{"compound": "C7H7AsO4", "space_group": "P2_1/c, No. 14", "method": "r2SCAN+rVV10", "mean atoms-in-molecules (AIM) charge on C [e]": 0.16, "mean atoms-in-molecules (AIM) charge on H [e]": 0.32, "mean atoms-in-molecules (AIM) charge on As [e]": 1.52, "mean atoms-in-molecules (AIM) charge on O [e]": -1.23}
{"compound": "Al2Cu3NiZr2", "space_group": "P3m1, No. 156", "method": "r2SCAN meta-GGA", "mean atoms-in-molecules (AIM) charge on Zr [e]": 1.57, "mean atoms-in-molecules (AIM) charge on Ni [e]": -1.73, "mean atoms-in-molecules (AIM) charge on Cu [e]": -1.34, "mean atoms-in-molecules (AIM) charge on Al [e]": 1.31}
{"compound": "InPd6Sb", "space_group": "P4/mmm, No. 123", "method": "r2SCAN meta-GGA", "mean atoms-in-molecules (AIM) charge on Pd [e]": -0.25, "mean atoms-in-molecules (AIM) charge on In [e]": 0.83, "mean atoms-in-molecules (AIM) charge on Sb [e]": 0.69}
{"compound": "ZnCuSr", "space_group": "P-6m2, No. 187", "method": "r2SCAN meta-GGA", "mean atoms-in-molecules (AIM) charge on Sr [e]": 1.34, "mean atoms-in-molecules (AIM) charge on Cu [e]": -0.79, "mean atoms-in-molecules (AIM) charge on Zn [e]": -0.55}